First-principles data

* BN in F-43m, S on N's site next to a vacancy of N: hybrid DFT (HSE06) (remark: S_N–v_N can rearrange into a lower defect) defect magnetic moment μ in the q = +2 state 0 Bohr magnetons, defect magnetic moment μ in the q = +1 state 1 Bohr magnetons